compound  symmetry  theory  result
In₇P₅Sb₂  R3m  DFT-PBEsol  unit-cell volume (hexagonal axes) 1171 Å³; number of atoms in the cell 42
NbSe₆Ta₂W  R3  DFT-HSE06  unit-cell volume (hexagonal axes, 30 atoms) 598.3 Å³
Li₇Pt  Fm3̄m  MS-B86bl  unit-cell volume 502.4 Å³; number of atoms in the cell 32
Ga₃N₄Si₂Ta  P6̄m2  r2SCAN+rVV10  unit-cell volume (Z = 1) 132.3 Å³
O₄SbTa  Cmc2₁  MS0  unit-cell volume 335.0 Å³; number of formula units Z 4; volume per atom 13.96 Å³
CuO₆Sr₃  P2₁/c  r2SCAN+U+rVV10  unit-cell volume 577.2 Å³; number of atoms in the cell 40
NTaZr  P4/nmm  DFT-PBEsol  unit-cell volume 85.02 Å³; number of atoms in the cell 6; volume per atom 14.17 Å³
CrMnSb2O8  Cmmm  DFT-PBEsol  unit-cell volume 262.6 Å³; number of atoms in the cell 24